Simulation summary

LDA predicts that hexagonal ZrNb2C (P63/mmc) has a volume of the conventional unit cell (Z = 2) of 126.4 Å³ and a volume per atom of 15.80 Å³.
HSE predicts that tetragonal Li2TlI2Cl (I-42m) has a volume of the unit cell of 757.4 Å³ and a number of formula units Z of 4.
MACE-MPA-0 (machine-learned potential) predicts that trigonal Ga2AsSb (P3m1) has a volume of the conventional unit cell of 107.4 Å³ and a number of formula units Z of 1.
SevenNet-0 (machine-learned potential) gives monoclinic InScAl2O6 (Cm) a conventional cell volume of 237.8 Å³, a number of formula units Z of 2 and a volume per atom of 11.89 Å³.
r²SCAN predicts that Y3Cu2Ga (P4/mmm) has a conventional cell volume of 128.8 Å³ and a number of formula units Z of 1.
PET-OMat-S (machine-learned potential) predicts that hexagonal Ni8AgAu3 (P-6m2) has a volume of the unit cell (Z = 1) of 161.1 Å³.
GGA-PBEsol predicts that cubic perovskite calcium titanate has a volume of the unit cell (5 atoms) of 56.81 Å³ and a volume per atom of 11.36 Å³.
r²SCAN gives Cs2KMg3P3 (P-62m) a cell volume of 280.4 Å³ and a number of atoms in the cell of 9.
PBE+U predicts that monoclinic YV4Ag3O12 (C2/m) has a unit-cell volume (40 atoms) of 442.8 Å³ and a volume per atom of 11.07 Å³.
GGA-PBEsol predicts that Li2InGaO4 (I-4) has a volume of the unit cell of 188.5 Å³ and a number of formula units Z of 2.
PET-OMat-S (machine-learned potential) predicts that cubic ordered GaSb0.75P0.25 (P-43m) has a unit cell volume of 220.6 Å³ and a number of atoms in the cell of 8.
MACE-MPA-0 (machine-learned potential) gives monoclinic Sc3Al2GaN6 (C2/m) a cell volume V of 250.4 Å³, a number of formula units Z of 2 and a volume per atom of 10.44 Å³.
GGA-PBEsol gives orthorhombic Cd6Sn2S4TeSe3 (Fmm2) a unit cell volume of 1439 Å³ and a number of formula units Z of 4.
GGA-PBEsol predicts that rhombohedral RbIrS2 (R3m) has a unit cell volume (hexagonal axes) of 247.9 Å³ and a number of atoms in the cell of 12.
r²SCAN predicts that orthorhombic VB4 (Immm) has a conventional cell volume (10 atoms) of 78.30 Å³.
r²SCAN predicts that hexagonal Pa2AlC (P63/mmc) has a unit-cell volume (Z = 2) of 157.8 Å³.
r²SCAN+rVV10 gives monoclinic BiIBr4 (C2/c) a cell volume of 932.9 Å³ and a number of atoms in the cell of 24.
GGA-PBEsol gives orthorhombic Sr2PdO3 (Immm) a unit cell volume (12 atoms) of 177.7 Å³.
MACE-MPA-0 (machine-learned potential) predicts that Sr2P2O7 (C2/m) has a unit cell volume of 334.0 Å³ and a number of atoms in the cell of 22.
r²SCAN+rVV10 gives tetragonal Hg4Te3Se (P-4m2) a unit cell volume of 266.1 Å³ and a number of formula units Z of 1.
r²SCAN predicts that orthorhombic VCu2Au (Pbcm) has a volume of the unit cell of 652.8 Å³ and a number of atoms in the cell of 48.
r²SCAN gives Rb2KTeH (P4/mmm) a unit cell volume of 168.8 Å³ and a number of atoms in the cell of 5.
r²SCAN gives KLuO2 (R-3m) a unit cell volume (hexagonal axes) of 182.5 Å³ and a number of formula units Z of 3.
r²SCAN predicts that tetragonal Co4Ni15Ga (P4/mmm) has a volume of the conventional unit cell (Z = 1) of 214.6 Å³.
GGA-PBE gives tetragonal Be5P4N10 (P-4) a unit cell volume of 158.3 Å³ and a number of atoms in the cell of 19.
r²SCAN+rVV10 predicts that monoclinic Mn3CoP3 (Pm) has a volume of the conventional unit cell (14 atoms) of 173.6 Å³.
PET-OMAD-S (machine-learned potential) predicts that ZrNb7N8 (Pmmm) has a unit cell volume of 170.1 Å³, a number of atoms in the cell of 16 and a volume per atom of 10.63 Å³.
OFR2 predicts that tetragonal Mg4LaCd (P4/mmm) has a cell volume of 143.2 Å³, a number of atoms in the cell of 6 and a volume per atom of 23.87 Å³.
MACE-MPA-0 (machine-learned potential) predicts that Ti3Zr2N5 (R-3m) has a unit cell volume (hexagonal axes, 30 atoms) of 318.7 Å³ and a volume per atom of 10.62 Å³.
GGA-PBEsol predicts that tetragonal RbInTe2 (I4/mcm) has a cell volume of 564.4 Å³ and a number of atoms in the cell of 16.
MS0 gives hexagonal zirconium monoxide a unit-cell volume of 77.37 Å³ and a number of atoms in the cell of 6.
r²SCAN gives cubic Co2TiIn (Fm-3m) a unit cell volume of 224.6 Å³ and a number of formula units Z of 4.